Computed values

Gd4Zn5Ge6 (Cmc21), 155Gd Mössbauer spectrum by r²SCAN -> average isomer shift relative to the SmPd3 source 0.56 mm/s
triclinic CoGd4I5 (P-1), 155Gd Mössbauer resonance by r²SCAN+rVV10 -> average isomer shift relative to the SmPd3 source 0.44 mm/s